First-principles data

At the DFT-r2SCAN level, Sr2Mn2OSe2F2 (space group I4/mmm) shows a smallest splitting between the lowest and next conduction bands near the conduction band minimum of 0.00 eV and a smallest energy separation to the next band among states near the valence band maximum of 0.58 eV.